Computed values

γ-CuI (space group F-43m) was studied in DFT (PBEsol), where its ΔHf equals -0.1 eV/atom. As measured, it has a formation enthalpy of -68 kJ/mol (cubic, 298 K).